crystal; space group; system; functional; remark; lowest stable net charge [e]
zincblende GaAs; F4̄3m, cubic; pair made of Zn at the Ga position and a vacancy on the Ga sublattice; HSE06 hybrid DFT; "Zn_Ga–v_Ga can rearrange into a lower defect; shallow levels aren't counted"; -4
HfO2; Pca21; Ta on Hf's site next to interstitial H; HSE06 hybrid DFT; "some electrons of Ta_Hf–H_i(-6) may be the host's own; Ta_Hf–H_i(-6) may not be converged; shallow levels aren't counted"; -6
wurtzite AlN; P6₃mc, hexagonal; pair made of Zn at the Al position and a vacancy on the Al sublattice; HSE06 hybrid DFT; "Zn_Al–v_Al(-4) may not be converged; Zn_Al–v_Al can rearrange into a lower defect; shallow levels aren't counted"; -4